Calculated properties

crystal & space group & method & result \\
\hline
intermetallic K3NaHg8 & P3m1 & PET-OMat-S (machine-learned potential) & unit-cell volume 375.4 Å³; number of formula units Z 1 \\
BaLaIr2Si6 (barium lanthanum iridium silicide) & P4mm & SCAN & cell volume V 184.3 Å³; number of formula units Z 1; volume per atom 18.43 Å³ \\